Simulation summary

With HSE06, we obtain for trigonal Cs₃Rb₃Bi₂ (No. 156) a formation energy of -0.40 eV per atom.
With r²SCAN, we obtain for hexagonal LaPt₆Ga₄ (No. 187) a formation energy of -0.87 eV per atom.
Calculations on trigonal CrMoCN (No. 156) with PBEsol yield a formation energy of -0.36 eV per atom.
With PET-OMat-S (machine-learned potential), we obtain for orthorhombic Hf₃GeN (No. 63) a formation energy of -1.13 eV per atom.
With r²SCAN, we obtain for cubic ZrWFe₄ (No. 216) a formation energy of 0.05 eV per atom.
With r2SCAN+U, we obtain for a random alloy of Ta2V0.75Fe0.25O6 (P42/mnm) a formation energy of -2.99 eV per atom.
Calculations on FeVO4·H2O (P-1) with r2SCAN+U yield a formation energy of -1.75 eV per atom.
In experiments on PbTiO3 (macedonite, P4mm), the formation enthalpy is -1198.7 kJ/mol (298.15 K). Calculations on PX-phase PbTiO₃ with WC (remark: doubtful: it includes the strain energy of another functional's geometry) yield a formation energy of -2.36 eV per atom.
With r²SCAN, we obtain for orthorhombic Y₄CoSn₈ (No. 25) a formation energy of -0.56 eV per atom.
Calculations on cubic Y₄RhAg (No. 216) with r²SCAN yield a formation energy of -0.45 eV per atom.
Calculations on rhombohedral Sc₃In₃YN₇ (No. 160) with HSE06 (remark: doubtful: it includes the strain energy of another functional's geometry) yield a formation energy of -1.01 eV per atom.
With r2SCAN+rVV10, we obtain for a configurationally random alloy of LaTe₀.₇₃₃Bi₀.₂₆₇ (No. 225) a formation energy of -1.71 eV per atom.